crystal & space group & functional & result \\
\hline
intermetallic Ti$_{2}$Ag & I4/mmm & r2SCAN & a-axis plasma energy 3.7 eV; Drude plasma energy ħω_p in the c direction 4.5 eV \\
intermetallic Ca$_{2}$NiGa & R3m & r2SCAN & unscreened plasma frequency 4.5 eV; RMS Fermi speed 0.51 ×10⁶ m/s; logarithmic moment ω$_{ln}$ of the Eliashberg function 8.3 meV; Allen–Dynes root-mean-square phonon frequency ω$_{2}$ 13 meV; λ⟨ω²⟩ 100 meV²; λ-weighted median phonon energy 8.8 meV \\
FeSi-type AlPt & - & r2SCAN & unscreened plasma frequency 2.9 eV; RMS Fermi speed 0.60 ×10⁶ m/s; spin-summed density of states at the Fermi energy 0.13 per eV per atom; total e–ph coupling constant 0.15; electron-phonon coupling parameter for transport 0.16; phonon energy at 50% of the integrated transport EPC strength λ$_{tr}$ 12 meV \\
intermetallic PdBi & P6$_{3}$/mmc & PBEsol + SOC & a-axis plasma energy 6.2 eV; Drude plasma energy ħω_p in the c direction 5.6 eV \\
niobium selenide Nb$_{3}$Se$_{2}$ & I4/mmm & r2SCAN & unscreened plasma frequency 4.1 eV; RMS Fermi speed 0.63 ×10⁶ m/s; spin-summed density of states at the Fermi energy 0.33 per eV per atom; total e–ph coupling constant 0.40; electron-phonon coupling parameter for transport 0.42; phonon energy at 50% of the integrated transport EPC strength λ$_{tr}$ 18 meV \\
intermetallic MgRuSn$_{4}$ & I4/mcm & r2SCAN & a-axis plasma energy 1.7 eV; Drude plasma energy ħω_p in the c direction 3.5 eV \\
V5RhSi2 & P-4m2 & r2SCAN & a-axis plasma energy 3.9 eV; Drude plasma energy ħω_p in the c direction 3.9 eV \\
kotulskite (palladium monotelluride) & - & PBEsol + SOC & a-axis plasma energy 5.2 eV; Drude plasma energy ħω_p in the c direction 6.2 eV \\
lanthanum magnesium antimonide LaMg$_{2}$Sb$_{2}$ & P$\bar{3}$m1 & PBEsol + SOC & unscreened plasma frequency 3.2 eV; RMS Fermi speed 0.51 ×10⁶ m/s; spin-summed density of states at the Fermi energy 0.43 per eV per atom; total e–ph coupling constant 0.34; electron-phonon coupling parameter for transport 0.42; phonon energy at 50% of the integrated transport EPC strength λ$_{tr}$ 8.9 meV \\
ScPd5As & P4/mmm & r2SCAN & unscreened plasma frequency 3.1 eV; RMS Fermi speed 0.51 ×10⁶ m/s; logarithmic moment ω$_{ln}$ of the Eliashberg function 14 meV; Allen–Dynes root-mean-square phonon frequency ω$_{2}$ 17 meV; λ⟨ω²⟩ 50 meV²; λ-weighted median phonon energy 15 meV \\
YCo2Si2 & I4/mmm & r2SCAN & unscreened plasma frequency 4.1 eV; RMS Fermi speed 0.47 ×10⁶ m/s; spin-summed density of states at the Fermi energy 0.42 per eV per atom; total e–ph coupling constant 0.17; electron-phonon coupling parameter for transport 0.19; phonon energy at 50% of the integrated transport EPC strength λ$_{tr}$ 24 meV \\
Ti4Ga3Al & Pmmm & r2SCAN & a-axis plasma energy 5.2 eV; ω$_{p}$ (E ∥ b) 4.3 eV; Drude plasma energy ħω_p in the c direction 5.0 eV \\
intermetallic ScZrNi$_{2}$Al$_{4}$ & Amm2 & r2SCAN & unscreened plasma frequency 3.3 eV; RMS Fermi speed 0.51 ×10⁶ m/s; spin-summed density of states at the Fermi energy 0.26 per eV per atom; total e–ph coupling constant 0.17; electron-phonon coupling parameter for transport 0.19; phonon energy at 50% of the integrated transport EPC strength λ$_{tr}$ 20 meV \\
YbNiAl & P-62m & r2SCAN & unscreened plasma frequency 3.1 eV; RMS Fermi speed 0.23 ×10⁶ m/s; spin-summed density of states at the Fermi energy 1.23 per eV per atom; total e–ph coupling constant 0.34; electron-phonon coupling parameter for transport 0.32; phonon energy at 50% of the integrated transport EPC strength λ$_{tr}$ 16 meV \\
Zr3ZnO & Cmcm & r2SCAN & a-axis plasma energy 5.0 eV; ω$_{p}$ (E ∥ b) 1.9 eV; Drude plasma energy ħω_p in the c direction 2.7 eV \\
intermetallic Ni$_{3}$Sn$_{4}$ & C2/m & r2SCAN & unscreened plasma frequency 4.9 eV; RMS Fermi speed 0.66 ×10⁶ m/s; spin-summed density of states at the Fermi energy 0.38 per eV per atom; total e–ph coupling constant 0.26; electron-phonon coupling parameter for transport 0.27; phonon energy at 50% of the integrated transport EPC strength λ$_{tr}$ 15 meV \\
Heusler SnCuRh$_{2}$ & - & r2SCAN & unscreened plasma frequency 5.1 eV; RMS Fermi speed 0.60 ×10⁶ m/s; spin-summed density of states at the Fermi energy 0.40 per eV per atom; total e–ph coupling constant 0.10; electron-phonon coupling parameter for transport 0.11; phonon energy at 50% of the integrated transport EPC strength λ$_{tr}$ 15 meV \\
La3NiPd2Sn3 & P-62m & r2SCAN & unscreened plasma frequency 2.0 eV; RMS Fermi speed 0.40 ×10⁶ m/s; logarithmic moment ω$_{ln}$ of the Eliashberg function 11 meV; Allen–Dynes root-mean-square phonon frequency ω$_{2}$ 12 meV; λ⟨ω²⟩ 20 meV²; λ-weighted median phonon energy 11 meV \\
VWMo6 & P4/mmm & r2SCAN & unscreened plasma frequency 7.0 eV; RMS Fermi speed 0.76 ×10⁶ m/s; spin-summed density of states at the Fermi energy 0.49 per eV per atom; total e–ph coupling constant 0.31; electron-phonon coupling parameter for transport 0.31; phonon energy at 50% of the integrated transport EPC strength λ$_{tr}$ 26 meV \\
intermetallic Lu$_{3}$NiGa$_{5}$ & P$\bar{6}$2m & r2SCAN & a-axis plasma energy 3.0 eV; Drude plasma energy ħω_p in the c direction 3.1 eV \\
intermetallic CaMg$_{2}$Au$_{4}$ & I4/mmm & r2SCAN & unscreened plasma frequency 5.4 eV; RMS Fermi speed 0.88 ×10⁶ m/s; spin-summed density of states at the Fermi energy 0.29 per eV per atom; total e–ph coupling constant 0.28; electron-phonon coupling parameter for transport 0.29; phonon energy at 50% of the integrated transport EPC strength λ$_{tr}$ 7.7 meV \\
Y6Mg5In & Cmmm & r2SCAN & unscreened plasma frequency 3.1 eV; RMS Fermi speed 0.31 ×10⁶ m/s; spin-summed density of states at the Fermi energy 1.04 per eV per atom; total e–ph coupling constant 0.36; electron-phonon coupling parameter for transport 0.40; phonon energy at 50% of the integrated transport EPC strength λ$_{tr}$ 13 meV \\
Sc2Ga2Te & R-3m & PBEsol + SOC & unscreened plasma frequency 2.7 eV; RMS Fermi speed 0.54 ×10⁶ m/s; spin-summed density of states at the Fermi energy 0.20 per eV per atom; total e–ph coupling constant 0.14; electron-phonon coupling parameter for transport 0.15; phonon energy at 50% of the integrated transport EPC strength λ$_{tr}$ 23 meV \\
lanthanum ruthenium arsenide LaRu$_{2}$As$_{2}$ & I4/mmm & r2SCAN & a-axis plasma energy 3.5 eV; Drude plasma energy ħω_p in the c direction 5.4 eV \\